Computed values

Compound; Symmetry; Theory; Remark; Result
C₂FeMnSr; I-4m2; r²SCAN; -; "convex hull distance ΔE_hull 105 meV per atom; E_coh 4.99 eV atom⁻¹; density of states at the Fermi level 0.21 per eV per atom; unenhanced Sommerfeld coefficient γ 2.50 mJ/(mol K²); crystal density 5.46 g cm⁻³"
Ta6Al7; R-3m; r²SCAN; -; "convex hull distance ΔE_hull 27 meV per atom; E_coh 5.91 eV atom⁻¹; density of states at the Fermi level 0.65 per eV per atom; unenhanced Sommerfeld coefficient γ 19.8 mJ/(mol K²); crystal density 10.14 g cm⁻³; ΔHf (incl. SOC) -0.313 eV atom⁻¹"
BaInO; Pmma; a learned potential, harmonic, on a structure that the potential relaxed and DFT didn't; -; "edge ratio ν_high/ν_low of the lowest-lying vibrational band gap predicted by an ML potential (1 for a gapless spectrum) 1; zero-point vibrational energy (ZPVE) from a machine-learning interatomic potential 25.5 meV per atom; MLIP vibrational entropy S_vib at 298 K 121.5 J/(mol K)"
amorphous Zr oxynitride with 50% N; -; r2SCAN+rVV10; a learned potential made the glass; "vibrational entropy at 300 K 2.29 k_B per atom; E_ZPE 68.3 meV per atom"